First-principles data

ZnMn (P4/mmm, no. 123) by GGA-PBEsol (remark: doubtful) => net magnetic moment 1.39 μB/atom
In2CuPS2 (I-4m2, no. 119), point defect O(P) by r2SCAN with HSE06 band edges (remark: further charges may be stable) => unpaired electrons (charge 0) 1, unpaired electrons (charge -1) 0.00
ZrCuCsSe3 (Cmcm, no. 63), CB electrons by HSE06+SOC => Seebeck coefficient at 900 K (doping 1e+18 per cm³) -490 μV/K, Seebeck coefficient at 900 K (doping 1e+19 per cm³) -503 μV/K, Seebeck coefficient at 900 K (doping 1e+20 per cm³) -307 μV/K, Seebeck coefficient at 900 K (doping 1e+21 per cm³) -108 μV/K
TiW electrode on a-Al2O3 by r²SCAN (remark: a learned potential made the glass) => work function of the parted electrode 3.509 eV, unrelaxed work of separation 3.388 J/m²
Al8Mn4Lu (I4/mmm, no. 139) by r²SCAN => nearest neighbours (Mn–Mn) 2.53 Å, nearest neighbours (Mn–Al) 2.56 Å, nearest neighbours (Lu–Al) 3.01 Å
ScTlSe2 (R-3m, no. 166), at a temperature of 300 K by r2SCAN+rVV10 => lattice thermal conductivity (a) 1.9 W/(m K), lattice thermal conductivity (b) 1.9 W/(m K), lattice thermal conductivity (c) 1.4 W/(m K)
LaYV2O8 (I-4m2), (101) surface, ending in Y over 2 O and, on the other side, ending in La over 2 O by r²SCAN => mean surface energy 0.95 J/m², filled surface states above valence top 0.34 eV, mean tensile surface stress averaged over directions 0.4 N/m
non-crystalline Al-Y-Si-O-N (cation ratio Al:Y:Si = 38:32:30, N/(N+O) = 0.13) by r2SCAN+rVV10 (remark: a learned potential made the glass) => Cahill-Pohl minimum thermal conductivity at 300 K 1.1 W/(m K), Cahill-Pohl minimum thermal conductivity at high temperature 1.4 W/(m K), longitudinal speed of sound 6.30 km/s, transverse speed of sound 3.43 km/s
PtRuCaGe2 (I-4m2, no. 119) by r²SCAN => mean interband ε2 from 800 to 2500 nm 19
4H-SiC (P63mc), Ge on Si's site next to Sc on Si's site by r²SCAN => lowest energy found relative to the nearest pair (charge -1, 4.36 Å apart) -0.08 eV
copper metavanadate (C2/c, no. 15) by r²SCAN => mean electron effective mass 6.70 m_e
CoAgZn6 (P4/mmm) by r²SCAN => unscreened plasma energy of free electrons 6.65 eV, least unscreened plasma energy over polarisations 6.07 eV, lowest plasmon 12.56 eV, plasmonic quality −ε1/ε2 at 633 nm 0.40, sunlight absorbed by an opaque piece 29 %, daylight through a 10 nm film 16 %
R-3m MgCN2(11-20) on P-1 Mg2V2O7(001) by r2SCAN+rVV10 with HSE06 band edges => valence offset (film less substrate) 2.82 eV, conduction offset (film less substrate) 3.62 eV
BaSr(SO3)2 (C2/c) by HSE06 => computed band gap 5.94 eV
IrZn2CuO6 (P2_1/c, no. 14), (001) surface, top layer Zn, then O by r²SCAN => outer atoms move out from slab middle (Zn) -0.47 Å
Ti8MgO16 (P1, no. 1) by r2SCAN+U => volume 11.0 Å³/atom
rock-salt strontium selenide (Fm-3m, no. 225), point defect Na(Sr) by r2SCAN+rVV10 with HSE06 band edges (remark: further charges may be stable) => emission width at 300 K (electron capture at charge 0) 0.33 eV
Sr2SnO2S2 (C2/m), at 600 K by r²SCAN => lattice thermal conductivity within one 100 nm grain (a) 1.5 W/(m K), lattice thermal conductivity within one 100 nm grain (b) 1.9 W/(m K), lattice thermal conductivity within one 100 nm grain (c) 1.2 W/(m K)
SnIn6Cl8 (R-3, no. 148), Sn-119 Mossbauer data by r2SCAN+rVV10 => isomer shift against CaSnO3 or SnO2 (Sn) 4.33 mm/s, quadrupole splitting (Sn) -0.07 mm/s, field gradient Vzz (Sn) 0.90 ×10²¹ V/m², field gradient's asymmetry (Sn) 0.00
strontium peroxide (Immm, no. 71) by DD-RSH-CAM => computed smallest direct gap 6.731 eV
ordered Pd4Ga3Sn0.5Ge0.5 (R3, no. 146), (0001) in-plane biaxial strain of -0.5% by r²SCAN => volume 15.3 Å³/atom
Al4Ag11Mg9 (Cmmm, no. 65) by r²SCAN => plasma frequency 5.01 eV, rms Fermi velocity 8.00 ×10⁵ m/s, resistivity times mean free path 16.8 ×10⁻¹⁶ Ω m², lowest plasma frequency 4.63 eV, highest plasma frequency 5.30 eV, resistivity times mean free path along best axis 14.1 ×10⁻¹⁶ Ω m²
ytterbium stannate pyrochlore by r2SCAN shifted to the HSE06 gap => onset of direct absorption at 10 per μm 4.67 eV, direct absorption at 589 nm 0.00 per μm, efficiency of an ideal solar cell 0.5 μm thick by direct absorption 0.0 %
CuPt-ordered GaAs0.5P0.5 (R3m, no. 160), neutral point defect V(P), P-rich regime by r²SCAN => formation energy 3.98 eV